Within DFT-LDA, cobalt metastannate (R$\bar{3}$) (compare: mixture) is found to have a V$_{LDA}$ of 10.84 Å³/atom, a LDA formation energy of -1.389 eV/atom and a maximum atomic moment m$_{max}$ within the LDA of 2.40 μB.

Be$_{2}$SiS$_{4}$ (I$\bar{4}$2m) was studied in G₀W₀@r²SCAN, where its lowest direct E$_{g}$^QP (G0W0 from r2SCAN) equals 4.53 eV and its energy of the minimum direct gap above E$_{g}$ in r²SCAN-based G₀W₀ equals 0.04 eV.